Computed values

FePt5Cu2 (I4/mmm) | DFT-r2SCAN | resistivity times mean free path along worst axis 17.6 ×10⁻¹⁶ Ω m² | spin polarisation of current 40 %
Ba3Sr2InAl5 (P-6m2) | DFT-r2SCAN | resistivity times mean free path along worst axis 49.6 ×10⁻¹⁶ Ω m² | spin polarisation of current 8 %
SrLa3Ir (Imma) | DFT-r2SCAN | resistivity times mean free path along worst axis 36.4 ×10⁻¹⁶ Ω m²
Y3Ni4Ge4 (Immm) | DFT-r2SCAN | resistivity times mean free path along worst axis 29.0 ×10⁻¹⁶ Ω m²
Y2Rh5GeB2 (P4/mbm) | DFT-r2SCAN | resistivity times mean free path along worst axis 94.9 ×10⁻¹⁶ Ω m²
Mg2AgGe2 (P4/mbm) | DFT-r2SCAN | resistivity times mean free path along worst axis 21.3 ×10⁻¹⁶ Ω m²
PaPuP2 (R-3m) | DFT-r2SCAN | resistivity times mean free path along worst axis 30.4 ×10⁻¹⁶ Ω m² | spin polarisation of current -86 %
CrPd5Bi (P4/mmm) | DFT-r2SCAN | resistivity times mean free path along worst axis 17.4 ×10⁻¹⁶ Ω m²
Mg3NiIr2In3 (P-62m) | DFT-r2SCAN | resistivity times mean free path along worst axis 18.6 ×10⁻¹⁶ Ω m²
Ba2IrPdGe (P4/nmm) | DFT-r2SCAN | resistivity times mean free path along worst axis 119 ×10⁻¹⁶ Ω m²
BaIrPdIn2 (P4/nmm) | DFT-r2SCAN | resistivity times mean free path along worst axis 29.5 ×10⁻¹⁶ Ω m²
Zr4GaC2 (Cmcm) | DFT-r2SCAN | resistivity times mean free path along worst axis 29.9 ×10⁻¹⁶ Ω m²
YRuBN (P4/nmm) | DFT-r2SCAN | resistivity times mean free path along worst axis 56.0 ×10⁻¹⁶ Ω m²
Ti2Ni2Cu2InGa (P-4m2) | DFT-r2SCAN | resistivity times mean free path along worst axis 20.2 ×10⁻¹⁶ Ω m²
BaSr2Mg2In2 (R-3m) | DFT-r2SCAN | resistivity times mean free path along worst axis 73.2 ×10⁻¹⁶ Ω m²
Y2CuAu4Al3 (P-4m2) | DFT-r2SCAN | resistivity times mean free path along worst axis 27.0 ×10⁻¹⁶ Ω m²